Formula, Symmetry, lab value, Functional, Remark, Result
ThS2Br2, P-1, -, r²SCAN+rVV10 shifted to the HSE06 gap, -, long-wavelength refractive index 2.10; ε_inf 4.39; optical constant n at 589 nm 2.17; optical anisotropy Δn in the long-wavelength limit 0.129; optical birefringence at 589 nm 0.144; Abbe number 20
K3Li2Ba3Al4O2(BO3)6F, P-62c, -, r²SCAN shifted to the HSE06 gap, -, n_⊥c (λ = 589 nm) 1.60; RI at 589 nm (along c) 1.56
TlGaSe2, I4/mcm, "TlGaSe2 (monoclinic, C2/c): band gap = 1.95 eV (indirect)", r²SCAN+rVV10, -, calculated minimum vertical gap between the valence and conduction bands 0.74 eV; calculated SOC-corrected band gap 0.53 eV
MnCrSe4, P2/m, -, r²SCAN+rVV10, "metallic, and in good metals electrons carry most of the heat", B/G 2.14; longitudinal wave velocity 3.57 km s⁻¹; S-wave velocity V_S 1.91 km s⁻¹; mean acoustic wave velocity 2.13 km s⁻¹; Debye temperature θ_D 232 K; κ_min 0.55 W m-1 K-1